Simulation summary

GAM run on Al2In2NSb3 (R3m) finished: volume = 29.3 Å³ per atom
r2SCAN+rVV10 run on ordered GeTe0.75Se0.25 (R3m) finished: volume = 26.4 Å³ per atom
r2SCAN+SOC run on Al3CuPtRh (I4/mmm) finished: volume = 13.5 Å³ per atom
rev-vdW-DF2 run on BiSe2 (C2/m) finished: volume = 27.8 Å³ per atom